Calculated properties

With r2SCAN meta-GGA, we obtain for La5Al2Bi (I4/mcm) a cell volume of 1035 Å³ and a number of formula units Z of 4.